At the SevenNet-l3i5 (machine-learned potential) level, cubic Y<sub>3</sub>TiO (Pm-3m, no. 221) shows a ΔH<sub>f</sub> of -1.10 eV/atom. According to LDA, hexagonal YAgSi (P6<sub>3</sub>mc, no. 186) has a ΔH<sub>f</sub> of -0.66 eV/atom. According to r²SCAN, orthorhombic SrIr<sub>2</sub>Ga<sub>3</sub> (Cmcm, no. 63) has a ΔH<sub>f</sub> of -0.64 eV/atom. At the r²SCAN level, tetragonal Sr<sub>5</sub>Mg<sub>4</sub>Zn (P4/mmm, no. 123) shows a ΔH<sub>f</sub> of -0.06 eV/atom. At the r2SCAN+rVV10 level, PbVO3Cl (Pnma) shows a ΔH<sub>f</sub> of -2.14 eV/atom. According to r2SCAN+rVV10, monoclinic Rb<sub>2</sub>PuSbTe<sub>4</sub> (P2/m, no. 10) has a ΔH<sub>f</sub> of -1.02 eV/atom. At the RPA@r2SCAN level, orthorhombic TiVB<sub>2</sub> (Pmc2<sub>1</sub>, no. 26) (2/2 superlattice) shows a ΔH<sub>f</sub> of -0.84 eV/atom. According to r²SCAN, orthorhombic Na<sub>2</sub>CoAlO<sub>4</sub> (Imma, no. 74) has a ΔH<sub>f</sub> of -2.12 eV/atom. At the r²SCAN level, hexagonal La<sub>3</sub>Rh<sub>2</sub>PtSn<sub>3</sub> (P-62m, no. 189) shows a ΔH<sub>f</sub> of -1.00 eV/atom. According to r2SCAN+rVV10, monoclinic K<sub>2</sub>PbS<sub>2</sub> (P2<sub>1</sub>/c, no. 14) has a ΔH<sub>f</sub> of -1.06 eV/atom. At the r²SCAN level, LaYPd2Ga2 (P-3m1) shows a ΔH<sub>f</sub> of -0.89 eV/atom. At the r²SCAN level, triclinic ScAlTiO<sub>5</sub> (P-1, no. 2) shows a ΔH<sub>f</sub> of -3.43 eV/atom.